{"compound": "NbRu3O8", "space_group": "Cmmm", "method": "MACE-MPA-0 (machine-learned potential)", "volume of the conventional unit cell (24 atoms) [Å³]": 270.0}
{"compound": "In4PSb2As", "space_group": "Pm", "method": "PBEsol", "volume of the conventional unit cell [Å³]": 244.0, "number of formula units Z": 1}
{"compound": "Ba2Cd2O2TeSe", "space_group": "P3m1", "method": "r²SCAN+rVV10", "volume of the conventional unit cell [Å³]": 211.0, "number of formula units Z": 1}
{"compound": "NiNbAs", "space_group": "Pnma", "method": "r²SCAN+rVV10", "volume of the conventional unit cell [Å³]": 168.1, "number of formula units Z": 4}
{"compound": "wurtz-stannite ZnCu2SiS4", "method": "SCAN", "volume of the conventional unit cell [Å³]": 284.3, "number of atoms in the cell": 16}
{"compound": "Cu2Th", "space_group": "P6/mmm", "method": "PBEsol", "volume of the conventional unit cell [Å³]": 55.75, "number of formula units Z": 1}
{"compound": "Ni2FeMo", "space_group": "I-4m2", "method": "r²SCAN", "volume of the conventional unit cell (8 atoms) [Å³]": 95.28, "volume per atom [Å³]": 11.91}
{"compound": "SnAgY", "space_group": "P63mc", "method": "r²SCAN", "volume of the conventional unit cell [Å³]": 142.7, "number of atoms in the cell": 6, "volume per atom [Å³]": 23.79}
{"compound": "TlKSe3", "space_group": "Cmc21", "method": "HSE06", "volume of the conventional unit cell [Å³]": 623.2, "number of formula units Z": 4, "volume per atom [Å³]": 31.16}
{"compound": "Be2ZnMgS4", "space_group": "I-4", "method": "r²SCAN+rVV10", "volume of the conventional unit cell [Å³]": 277.3, "number of formula units Z": 2, "volume per atom [Å³]": 17.33}
{"compound": "TiSc2N3", "space_group": "P-3m1", "method": "PBEsol", "volume of the conventional unit cell [Å³]": 62.45, "number of atoms in the cell": 6}
{"compound": "ZnBeI3Br", "space_group": "P1", "method": "MACE-MPA-0+D3(BJ) (machine-learned potential)", "volume of the conventional unit cell [Å³]": 202.7, "number of atoms in the cell": 6}
{"compound": "GeC3", "space_group": "Imm2", "method": "PBEsol", "volume of the conventional unit cell (Z = 4) [Å³]": 138.1}
{"compound": "Al2Y2La2O9", "space_group": "P3m1", "method": "MACE-MPA-0 (machine-learned potential)", "volume of the conventional unit cell [Å³]": 198.2, "number of atoms in the cell": 15}
{"compound": "Cu6TiY2", "space_group": "P6/mmm", "method": "PBEsol", "volume of the conventional unit cell (9 atoms) [Å³]": 141.8}
{"compound": "BeCsCl3", "space_group": "P31", "method": "r²SCAN+rVV10", "volume of the conventional unit cell (15 atoms) [Å³]": 400.5}
{"compound": "Cd5S2Se2Te", "space_group": "I-4m2", "method": "PBEsol", "volume of the conventional unit cell [Å³]": 555.9, "number of atoms in the cell": 20}
{"compound": "GeTiO4", "space_group": "Pmn21", "method": "PBEsol", "volume of the conventional unit cell (12 atoms) [Å³]": 118.9}
{"compound": "MgCd3STe3", "space_group": "R3m", "method": "PET-OMAD-S (machine-learned potential)", "volume of the conventional unit cell (hexagonal axes) [Å³]": 754.4, "number of formula units Z": 3, "volume per atom [Å³]": 31.43}
{"compound": "NaAsSe2", "space_group": "Cc", "method": "r²SCAN", "volume of the conventional unit cell [Å³]": 429.1, "number of formula units Z": 4}
{"compound": "CuPt-type In0.5Ga0.5As", "method": "r²SCAN", "volume of the conventional unit cell (hexagonal axes, 12 atoms) [Å³]": 307.4}
{"compound": "Pt2Mo", "space_group": "Immm", "method": "MEAM (force field)", "volume of the conventional unit cell (Z = 2) [Å³]": 89.28}
{"compound": "PdCaGe", "space_group": "Imm2", "method": "r²SCAN", "volume of the conventional unit cell (12 atoms) [Å³]": 237.7}
{"compound": "TaLuO4", "space_group": "P21", "method": "r²SCAN", "volume of the conventional unit cell (Z = 2) [Å³]": 138.8, "volume per atom [Å³]": 11.57}
{"compound": "Cr3Zn2O8", "space_group": "P63mc", "method": "r²SCAN+U", "volume of the conventional unit cell (Z = 2) [Å³]": 270.1}
{"compound": "NaBBr4", "space_group": "Cmcm", "method": "PBE+D3(BJ)", "volume of the conventional unit cell [Å³]": 680.0, "number of formula units Z": 4}
{"compound": "Rh3Y2Si5", "space_group": "C2/c", "method": "r²SCAN", "volume of the conventional unit cell (Z = 4) [Å³]": 650.4}
{"compound": "HgBiAs", "space_group": "R3m", "method": "PET-OMat-S (machine-learned potential)", "remark": "doubtful: it relaxed to a cell whose proportions differ from the given one's by over 8%", "volume of the conventional unit cell (hexagonal axes) [Å³]": 289.8, "number of atoms in the cell": 9}
{"compound": "Au3Pt9Fe4", "space_group": "P4/mmm", "method": "r²SCAN", "volume of the conventional unit cell [Å³]": 482.2, "number of atoms in the cell": 32}
{"compound": "NbC", "space_group": "P63/mmc", "method": "PET-OMat-S (machine-learned potential)", "volume of the conventional unit cell (Z = 2) [Å³]": 53.71}
{"compound": "NaSbS2", "space_group": "P4122", "method": "HSE06", "volume of the conventional unit cell [Å³]": 390.9, "number of formula units Z": 4}
{"compound": "Ru5NbSi4", "space_group": "P4/mmm", "method": "r²SCAN", "volume of the conventional unit cell [Å³]": 130.2, "number of formula units Z": 1}